Simulation summary

Task: estimate the r²SCAN+rVV10 result for TlNpGeSe₃ in P2₁/m, No. 11.
Answer: Ge–Se nearest-neighbor distance 2.50 Å, Np–Se nearest-neighbor distance 2.89 Å and Tl–Se nearest-neighbor distance 3.14 Å

Q: What does r2SCAN meta-GGA give for Y3Ga4 in Cmcm?
A: The shortest Ga–Ga distance is 2.58 Å and the Y–Ga nearest-neighbor distance is 3.00 Å.

Task: estimate the r2SCAN meta-GGA result for Ta2NbMn3 in P4/mmm.
Answer: Nb–Mn nearest-neighbor distance 2.64 Å and Ta–Mn nearest-neighbor distance 2.64 Å

Task: estimate the r²SCAN+rVV10 result for Ba4SbAsO in I4mm.
Answer: Ba–O nearest-neighbor distance 2.59 Å, Ba–As nearest-neighbor distance 3.25 Å and Ba–Sb nearest-neighbor distance 3.55 Å

Q: What does r2SCAN meta-GGA give for W₂Mn₃Si in P6₃/mmc, No. 194?
A: The shortest Mn–Mn distance is 2.32 Å, the Mn–Si nearest-neighbor distance is 2.40 Å and the W–Mn nearest-neighbor distance is 2.77 Å.

Q: What does r2SCAN meta-GGA give for Sc6MnP2 in P-62m?
A: The Sc–Mn nearest-neighbor distance is 2.68 Å and the Sc–P nearest-neighbor distance is 2.73 Å.

Task: estimate the r²SCAN+rVV10 result for Tl₂Ce₂PaS₆ in C2/m, No. 12.
Answer: Pa–S nearest-neighbor distance 2.73 Å, Ce–S nearest-neighbor distance 2.85 Å and Tl–S nearest-neighbor distance 3.21 Å

Task: estimate the r2SCAN meta-GGA result for ScAgGa₂ in P4/mmm, No. 123.
Answer: Ag–Ga nearest-neighbor distance 2.90 Å and Sc–Ga nearest-neighbor distance 2.90 Å

Task: estimate the r2SCAN meta-GGA result for Pd2AgZn3 in P4/mmm.
Answer: Pd–Zn nearest-neighbor distance 2.63 Å and Ag–Zn nearest-neighbor distance 2.76 Å

Q: What does r2SCAN meta-GGA give for Sr8AuGa2 in Cm?
A: The Sr–Ga nearest-neighbor distance is 3.19 Å and the Sr–Au nearest-neighbor distance is 3.23 Å.

Q: What does r2SCAN meta-GGA give for ordered Hf₀.₅Ti₀.₅Zn in Fm3̄m, No. 225?
A: The Hf–Zn nearest-neighbor distance is 2.78 Å and the Ti–Zn nearest-neighbor distance is 2.78 Å.

Task: estimate the r²SCAN+rVV10 result for Li₂SrSiTe₄ in I4̄2m, No. 121.
Answer: Si–Te nearest-neighbor distance 2.51 Å, Li–Te nearest-neighbor distance 2.79 Å and Sr–Te nearest-neighbor distance 3.50 Å